First-principles data

[r2SCAN] orthorhombic Mn2Fe intermetallic (No. 63): volume-normalized absorption cross section of a small nanosphere in water (400–700 nm) = 15 μm²/μm³, volume-normalized absorption cross section of a small nanosphere in water (700–1350 nm) = 4.9 μm²/μm³